compound, space group, theory, remark, result
AgMg(SO4)2, P-1, r2SCAN meta-GGA, -, unit cell volume (Z = 1) 146.4 Å³; volume per atom 12.20 Å³
lanthanum indium germanide LaInGe2, P-3m1, DFT (PBEsol), -, unit cell volume (Z = 2) 194.5 Å³; volume per atom 24.32 Å³
CuInSiSe4, I-4, DFT-LDA, -, unit cell volume 328.6 Å³; number of atoms in the cell 14
TiAgCu2, Fm-3m, r2SCAN meta-GGA, -, unit cell volume 223.6 Å³; number of formula units Z 4
yttrium scandium tantalum oxide YScTa2O8, P2, DFT (PBEsol), -, unit cell volume (12 atoms) 144.9 Å³; volume per atom 12.07 Å³
Sc3ZnN, R-3c, r2SCAN meta-GGA, -, unit cell volume (hexagonal axes) 501.9 Å³; number of formula units Z 6; volume per atom 16.73 Å³
Na5UO5, C2/m, r2SCAN meta-GGA, -, unit cell volume (Z = 2) 312.8 Å³
ordered Ga0.75Al0.25N, P3m1, PET-MAD-S 1.6 (machine-learned potential), -, unit cell volume (8 atoms) 89.10 Å³
tin germanide SnGe, P-3m1, DFT (PBEsol), -, unit cell volume 114.7 Å³; number of formula units Z 2
ruthenium cadmium phosphide Ru6Cd5P, Immm, HSE06 hybrid DFT, doubtful, unit cell volume (Z = 2) 388.2 Å³; volume per atom 16.17 Å³
Ga2PAs, Pmn21, r2SCAN meta-GGA, -, unit cell volume 171.7 Å³; number of formula units Z 2; volume per atom 21.46 Å³
GeSiON2, P21, r2SCAN meta-GGA, -, unit cell volume (10 atoms) 128.1 Å³; volume per atom 12.81 Å³
Zr2NiGe, P21/m, r2SCAN+rVV10, -, unit cell volume 142.1 Å³; number of atoms in the cell 8
chalcopyrite ZnGeAs2, I-42d, r2SCANh, -, unit cell volume (16 atoms) 358.6 Å³; volume per atom 22.41 Å³
zinc nitride ZnN6, C2, PET-OMAD-S (machine-learned potential), -, unit cell volume (28 atoms) 404.6 Å³
iron palladium selenide FePdSe4, P21/c, DFT (PBEsol), -, unit cell volume (12 atoms) 206.7 Å³
molybdenum aluminum carbide Mo2AlC, R3m, r2SCAN meta-GGA, -, unit cell volume (hexagonal axes) 158.4 Å³; number of formula units Z 3
cadmium silver vanadium sulfide CdAg2VS4, I-4, DFT (PBEsol), -, unit cell volume 349.9 Å³; number of formula units Z 2
tantalum niobium selenide TaNbSe3, P21/m, PET-MAD-S 1.6 (machine-learned potential), -, unit cell volume 206.9 Å³; number of formula units Z 2
praseodymium neodymium chloride PrNdCl3, C2/m, r2SCAN+rVV10, -, unit cell volume 577.0 Å³; number of atoms in the cell 20
Ba2SeH2, P-3m1, BEEF-vdW, -, unit cell volume 140.5 Å³; number of formula units Z 1
sodium indium titanium bromide NaIn2TiBr6, P-1, r2SCAN+U+rVV10, -, unit cell volume 301.7 Å³; number of formula units Z 1
calcium lead tin selenide CaPb2SnSe4, P2/m, r2SCAN+rVV10, -, unit cell volume (8 atoms) 222.0 Å³; volume per atom 27.75 Å³
Li2MgBi, P4/mmm, PET-OMAD-S (machine-learned potential), -, unit cell volume 81.98 Å³; number of atoms in the cell 4
NbMnIr intermetallic, Imma, r2SCAN meta-GGA, -, unit cell volume 181.6 Å³; number of formula units Z 4
hafnium zirconium oxide Hf2ZrO, Pnna, DFT (PBEsol), -, unit cell volume (Z = 4) 272.8 Å³
scandium titanium niobium silicide ScTiNb2Si2, Ima2, SevenNet-0 (machine-learned potential), doubtful: it relaxed to a cell whose proportions differ from the given one's by over 8%, unit cell volume (48 atoms) 842.3 Å³; volume per atom 17.55 Å³
Sc2S2Se, R-3m, r2SCAN+D3(BJ), -, unit cell volume (hexagonal axes) 334.1 Å³; number of formula units Z 3
Sc4GeO8, C2/m, r2SCAN+D3(BJ)-ATM, -, unit cell volume (26 atoms) 307.7 Å³
scandium telluride Sc2Te, I4/mmm, HISS, -, unit cell volume 268.8 Å³; number of atoms in the cell 12
Mg3Rh5Si2, P4/mbm, r2SCAN meta-GGA, -, unit cell volume (Z = 2) 297.0 Å³
SnAs2S4, Pnma, DFT (PBE), -, unit cell volume (28 atoms) 656.8 Å³